First-principles data

Calculations on Cu2Au3Ga (Cmmm) with r2SCAN meta-GGA yield a mean Bader charge (Cu) of 0.37 e, a mean Bader charge (Au) of -0.49 e and a mean Bader charge (Ga) of 0.73 e.
With HSE06+D3, we obtain for RaSnS3 (Pnma, orthorhombic) a calculated least direct gap of 2.01 eV, a calculated band gap with spin-orbit coupling of 1.79 eV, a density of 5.97 g/cm³ and an energy above competing phases of -8 meV/atom.
With r2SCAN meta-GGA, we obtain for BaLaAu2Sn2 (P-3m1) a bulk modulus of 56 GPa.
Calculations on K8SnSb4 (Fd-3m, cubic) with r2SCAN meta-GGA yield a shear modulus of 8 GPa and a Young's modulus of 21 GPa.